With PBE+D3, we obtain for Zn4As2S (space group P4/mmm, #123) a cell volume of 135.2 Å³ and a number of atoms in the cell of 7.

Calculations on HfBaH6 (space group C2/m, #12) with PBEsol yield a cell volume of 148.9 Å³ and a number of atoms in the cell of 16.

Calculations on ordered In0.25Ga0.75Sb (space group Pm, #6) with PET-MAD-S 1.6 (machine-learned potential) yield a cell volume (8 atoms) of 243.4 Å³.

Calculations on Zn2HfBa (space group P4/mmm, #123) with r2SCAN yield a cell volume (4 atoms) of 93.95 Å³.

Calculations on HgZnCd6Se8 (space group P1, #1) with PBEsol yield a cell volume of 440.5 Å³ and a number of formula units Z of 1.

Calculations on V2MgPbO8 (space group C2/m, #12) with r²SCAN+U yield a cell volume (Z = 2) of 316.6 Å³.

With r2SCAN, we obtain for HfCa48Ge7O64 (space group Fm-3m, #225) a cell volume (480 atoms) of 6677 Å³.

With mBEEF, we obtain for TaPt3 (space group Pm-3m) a cell volume (4 atoms) of 60.24 Å³ and a volume per atom of 15.06 Å³.

Calculations on Al2Ag2Dy (space group P4/nmm, #129) with r2SCAN yield a cell volume of 196.8 Å³ and a number of atoms in the cell of 10.

With r2SCAN, we obtain for ZnPdPtSr (space group R3m, #160) a cell volume (hexagonal axes) of 261.5 Å³, a number of formula units Z of 3 and a volume per atom of 21.79 Å³.

Calculations on Ba2PbO3 (space group P21/c) with HSE06 yield a cell volume (Z = 4) of 505.2 Å³.

Calculations on IrTaSi (space group F-43m, #216) with PET-OMAD-S (machine-learned potential) yield a cell volume of 205.5 Å³, a number of formula units Z of 4 and a volume per atom of 17.12 Å³.